{"compound": "AgZnSH", "space_group": "R-3m", "method": "DFT-r2SCAN", "unit-cell volume (hexagonal axes, Z = 6) [Å³]": 371.3}
{"compound": "ThSi2-type BaGe2", "method": "DFT-PBE", "unit-cell volume [Å³]": 344.6, "number of formula units Z": 4}
{"compound": "TiPd6Al", "space_group": "#123", "method": "DFT-r2SCAN", "unit-cell volume [Å³]": 117.0, "number of formula units Z": 1}
{"compound": "Cu63Sn", "space_group": "Fm-3m", "method": "DFT-r2SCAN", "unit-cell volume (Z = 4) [Å³]": 2972, "volume per atom [Å³]": 11.61}
{"compound": "HfSnSe4", "space_group": "#115", "method": "DFT-PBEsol", "unit-cell volume (6 atoms) [Å³]": 145.8, "volume per atom [Å³]": 24.31}
{"compound": "Sr5CdP2F", "space_group": "#140", "method": "DFT-r2SCAN", "unit-cell volume (36 atoms) [Å³]": 1070}
{"compound": "C10H10N2", "space_group": "#43", "method": "r2SCAN+rVV10", "unit-cell volume [Å³]": 1561, "number of formula units Z": 8}
{"compound": "K2Na2Cu4TeSe3", "space_group": "#8", "method": "PET-OMAD-S+D3(BJ) (machine-learned potential)", "unit-cell volume [Å³]": 500.0, "number of formula units Z": 2}
{"compound": "V3Zn", "space_group": "#223", "method": "DFT-PBEsol", "unit-cell volume (Z = 2) [Å³]": 103.9}
{"compound": "TlAl7P8S32", "space_group": "#3", "method": "HSE06+D3", "unit-cell volume [Å³]": 1030, "number of formula units Z": 1}
{"compound": "beta-SiC", "method": "AM05", "unit-cell volume (8 atoms) [Å³]": 82.99, "volume per atom [Å³]": 10.37}
{"compound": "Ti2NbAl3", "space_group": "Cmmm", "method": "DFT-HSE06", "unit-cell volume [Å³]": 193.7, "number of atoms in the cell": 12}
{"compound": "skutterudite IrAs3", "method": "DFT-r2SCAN", "unit-cell volume [Å³]": 617.3, "number of formula units Z": 8}
{"compound": "Mg2Cd2Hg2Te3S3", "space_group": "C2", "method": "DFT-PBEsol", "unit-cell volume [Å³]": 686.5, "number of formula units Z": 2, "volume per atom [Å³]": 28.60}
{"compound": "ZrTiO4", "space_group": "#65", "method": "DFT-PBEsol", "unit-cell volume (12 atoms) [Å³]": 137.9}
{"compound": "InAl3P3As", "space_group": "#38", "method": "GFN1-xTB (tight binding)", "unit-cell volume [Å³]": 362.6, "number of formula units Z": 2}
{"compound": "fcc Nb", "method": "DFT-PBE", "unit-cell volume [Å³]": 74.75, "number of atoms in the cell": 4}
{"compound": "HfZrTiTe5S", "space_group": "#1", "method": "rVV10", "unit-cell volume (9 atoms) [Å³]": 264.1, "volume per atom [Å³]": 29.34}
{"compound": "SrPb4Se5", "space_group": "#139", "method": "r2SCAN+rVV10", "unit-cell volume [Å³]": 585.6, "number of atoms in the cell": 20}
{"compound": "Ba2Si3Ge", "space_group": "Imm2", "method": "SOGGA", "unit-cell volume [Å³]": 295.9, "number of formula units Z": 2}
{"compound": "HfVIr", "space_group": "#63", "method": "DFT-r2SCAN", "unit-cell volume (Z = 8) [Å³]": 386.4}
{"compound": "Mg7Mn2V3O12", "space_group": "#2", "method": "r2SCAN+U", "unit-cell volume [Å³]": 234.5, "number of atoms in the cell": 24, "volume per atom [Å³]": 9.770}
{"compound": "Bi4TaV3O16", "space_group": "#5", "method": "r2SCAN+U", "unit-cell volume (48 atoms) [Å³]": 623.0}
{"compound": "PrAu2Al", "space_group": "#62", "method": "DFT-r2SCAN", "unit-cell volume (16 atoms) [Å³]": 338.1}
{"compound": "ScBi3Ru2O9", "space_group": "#12", "method": "MACE-MPA-0 (machine-learned potential)", "unit-cell volume (Z = 2) [Å³]": 404.2, "volume per atom [Å³]": 13.47}
{"compound": "Au2Ag3", "space_group": "#10", "method": "DFT (LDA)", "unit-cell volume [Å³]": 163.8, "number of formula units Z": 2}
{"compound": "Y2AuAg", "space_group": "#38", "method": "HSEsol", "unit-cell volume (8 atoms) [Å³]": 188.9}
{"compound": "NaSrSb", "space_group": "#189", "method": "r2SCAN+rVV10", "unit-cell volume [Å³]": 283.1, "number of atoms in the cell": 9}
{"compound": "1T-MnSe2", "method": "DFT (LDA)", "unit-cell volume (Z = 1) [Å³]": 53.51}
{"compound": "Nb2Fe3Ir", "space_group": "#166", "method": "DFT-r2SCAN", "unit-cell volume (hexagonal axes, 18 atoms) [Å³]": 258.1}
{"compound": "SbSBr", "space_group": "#62", "method": "MS2", "unit-cell volume [Å³]": 338.4, "number of formula units Z": 4}
{"compound": "MgHgZn2Te4", "space_group": "#115", "method": "DFT-PBEsol", "unit-cell volume (8 atoms) [Å³]": 246.6}